First-principles data

SeSi (C2) was studied in r²SCAN+rVV10, where its threshold photon energy ħω_ib for interband absorption equals 0.35 eV, its solar absorptance of an opaque sample equals 78 %, its luminous transmittance T_lum for a 10 nm thin film equals 79 %, its width of the hyperbolic region equals 0.00 eV and its mean imaginary part of the interband dielectric function from 800 to 2500 nm equals 1.5. InSbTe2 (R3m) was studied in r²SCAN+rVV10, where its threshold photon energy ħω_ib for interband absorption equals 0.42 eV, its plasmonic figure of merit −ε′/ε″ at 633 nm equals 0.04, its solar absorptance of an opaque sample equals 36 %, its luminous transmittance T_lum for a 10 nm thin film equals 11 %, its width of the hyperbolic region equals 0.00 eV and its mean imaginary part of the interband dielectric function from 800 to 2500 nm equals 28. ordered Ba0.5Sr0.5B6 (Fm-3m) was studied in r2SCAN, where its threshold photon energy ħω_ib for interband absorption equals 2.00 eV, its solar absorptance of an opaque sample equals 72 %, its luminous transmittance T_lum for a 10 nm thin film equals 57 % and its mean imaginary part of the interband dielectric function from 800 to 2500 nm equals 0.02.